With DFT-r2SCAN, we obtain for L21 Ru<sub>2</sub>ZrSn (evaluated at temperature T = 300 K) a frequency below which heat is carried in 100 nm grains (50%) of 138 cm-1 and a frequency below which heat is carried in 100 nm grains (90%) of 197 cm-1.
With r2SCAN+U shifted to the HSE06 gap, we obtain for Mn12O7F17 (P1) a theoretical onset above band gap of 0.14 eV, an onset of direct absorption at 10 per μm of 1.76 eV and an efficiency of an ideal solar cell 0.5 μm thick by direct absorption of 26.3 %.
Calculations on LiNbO3-type ZnPbO<sub>3</sub> with DFT-PBEsol yield a volume of 12.2 Å³ per atom.
With DFT-r2SCAN, we obtain for Y<sub>4</sub>TaN<sub>5</sub> (I4, tetragonal) a daylight through a 10 nm film of 87 %, a width of hyperbolic range of 0.00 eV and a mean interband ε2 from 800 to 2500 nm of 10.
With HSE06+D3, we obtain for an atomically thin sheet of Hf<sub>2</sub>ZrS<sub>4</sub>Se<sub>2</sub> (C2, monoclinic) (layer count 2) a cleavage energy of 0.25 J/m².
With DFT-r2SCAN, we obtain for Tb<sub>2</sub>Au<sub>2</sub>In (P4/mbm, tetragonal) a phonon energy below which half of the resistivity at 77 K lies of 6.3 meV.
With DFT-r2SCAN, we obtain for NdZn<sub>5</sub> (P6/mmm, hexagonal) an absorption of a small sphere in water (400 to 700 nm) of 11 μm²/μm³ and an absorption of a small sphere in water (700 to 1350 nm) of 5.4 μm²/μm³.
With OFR2, we obtain for HfZr5N5 (C2/m) a volume of 13.0 Å³ per atom.
With DFT-r2SCAN, we obtain for Rb<sub>3</sub>PO<sub>4</sub> (rubidium orthophosphate) (Pmmn, orthorhombic) a formation energy of -2.34 eV per atom.
With DFT-PBEsol, we obtain for U4Ir4TlIn (P4/m) a net magnetic moment of 0.24 μB per atom.
Calculations on CaCu5-type SrPt<sub>5</sub> with DFT-r2SCAN yield a resistivity at 300 K of 17.2 μΩ cm.
Calculations on W5N6 (P63/mcm) with DFT-r2SCAN yield a mean Bader charge (W) of 1.75 e and a mean Bader charge (N) of -1.46 e.
Calculations on holes in tetragonal scheelite bismuth vanadium tetraoxide (I4<sub>1</sub>/a, tetragonal) with HSE06+SOC yield a highest power factor over relaxation time (300 K) of 31 ×10¹⁰ W/(m K² s), a highest power factor over relaxation time (600 K) of 57 ×10¹⁰ W/(m K² s) and a highest power factor over relaxation time (900 K) of 67 ×10¹⁰ W/(m K² s).
With DFT-r2SCAN, we obtain for NiMn<sub>2</sub>S<sub>4</sub> (Fd-3m, cubic) a net magnetic moment of 0.86 μB per atom.
Calculations on Nb4InC2S (P-6m2) with DFT-r2SCAN yield a bulk modulus of 180 GPa.
Calculations on the (001) surface of LaZn2AlGe (P4/nmm) (ending in Zn over 2 Al) with DFT-r2SCAN yield a work function of 4.03 eV.
With DFT-r2SCAN, we obtain for monoclinic CaVOSe2 (C2/m) a field gradient Vzz (Ca) of 1.81 ×10²¹ V/m², a field gradient's asymmetry (Ca) of 0.72, a quadrupole coupling size (Ca) of 1.79 MHz, a highest NQR line (Ca) of 0.362 MHz, a field gradient Vzz (O) of -1.46 ×10²¹ V/m² and a field gradient's asymmetry (O) of 0.03.
Calculations on NbB<sub>2</sub> (0001) deposited on Sr<sub>3</sub>P<sub>4</sub> (100) with r2SCAN+rVV10 with HSE06 band edges (remark: this method failed a lab check: a barrier's change between two metals on one substrate) yield an electron barrier of 0.59 eV and a hole barrier of 0.91 eV.
Calculations on SrCuIn<sub>4</sub> (Cmcm, orthorhombic) with DFT-r2SCAN yield a colour CIELAB (L*) of 88, a colour CIELAB (a*) of 1, a colour CIELAB (b*) of 2 and a colour CIELAB (C*) of 2.
With r2SCAN+rVV10, we obtain for an atomically thin sheet of SnGeIn<sub>4</sub>Te<sub>8</sub> (C2/m, monoclinic) (layer count 2) a cleavage energy of 0.17 J/m².
With DFT-HSE06, we obtain for Cs2Ni3F8 (C2/m) a theoretical band gap of 5.98 eV.
With DFT-PBEsol, we obtain for RhMnNi<sub>2</sub>Se<sub>8</sub> (C2/m, monoclinic) (under 1 GPa) (remark: not the ground state) a net magnetic moment of 0.22 μB per atom.
Calculations on C18H13N3O3 (P-1) with r2SCAN+SOC yield a valence spin splitting of 0.00 meV, a valence spin splitting coefficient α of 0.00 eV Å, a conduction spin splitting of 0.00 meV and a conduction spin splitting coefficient α of 0.00 eV Å.
With DFT-PBEsol, we obtain for Sr<sub>2</sub>LuBiO<sub>6</sub> (C2/m, monoclinic) ((010)-plane biaxial strain: +0.8%) a volume of 14.7 Å³ per atom.
With DFT-r2SCAN, we obtain for Mg<sub>2</sub>Au<sub>9</sub> (C2/m, monoclinic) an elastic constant (C11) of 177 GPa, an elastic constant (C12) of 121 GPa, an elastic constant (C13) of 103 GPa, an elastic constant (C22) of 165 GPa, an elastic constant (C23) of 118 GPa and an elastic constant (C33) of 185 GPa.
With DFT-r2SCAN, we obtain for Rb<sub>2</sub>MgMnF<sub>6</sub> (P4/mmm, tetragonal) ((001) biaxial strain, ε<sub>∥</sub> = +1.5%, ε<sub>⊥</sub> = 0) (remark: not the ground state) a net magnetic moment of 0.50 μB per atom.
With r2SCAN+rVV10, we obtain for La<sub>2</sub>SnSe<sub>4</sub> (C2/m, monoclinic) a bulk modulus of 40 GPa.
Calculations on fergusonite LaNbO4 (C2/c) (at 300 K) with DFT-r2SCAN yield a lattice thermal conductivity of 2.8 W/(m K), an isotopically pure lattice thermal conductivity of 2.8 W/(m K), a lattice thermal conductivity in 100 nm grains of 2.4 W/(m K), a lattice thermal diffusivity of 1.2 mm²/s, an isochoric heat capacity of 2.31 MJ/(m³ K) and a heat capacity weighted anharmonic linewidth percent of frequency of 3.3.
Calculations on the (11-20) surface of In3Ga2As4Sb (R3m) (6.4 Å film) with DFT (LDA) yield a surface electron affinity of 4.66 eV.
With DFT-r2SCAN, we obtain for Ge5Te6 (C2/c) a bulk modulus of 19 GPa.
With PET-MAD-S 1.6 (machine-learned potential), we obtain for YZrCu2Al2 (P-6m2) a formation energy of -0.44 eV per atom.
With a fit to the RPA's screening (on r2SCAN's bands), we obtain for MgGa<sub>2</sub>SiAs<sub>4</sub> (I-42m, tetragonal) an inverse range of the screening of 1.18 Å⁻¹.